DFT results

| Formula | Symmetry | Case | Functional | Result |
|---|---|---|---|---|
| Hf1 Ir1 Si1 | P-62m | lattice parameters set to TiIrSi values | TASK | density of states within about 0.2 eV of the Fermi level 0.353 states/eV per atom |
| Al2 Cu1 Rh2 | P3m1 | - | DFT-PBEsol | density of states within about 0.2 eV of the Fermi level 0.370 states/eV per atom; shear modulus (Hill average) 48.57 GPa; Young's modulus (Hill average) 132.4 GPa; elastic constant C11 233.1 GPa; elastic constant C12 136.8 GPa; elastic constant C13 104.2 GPa |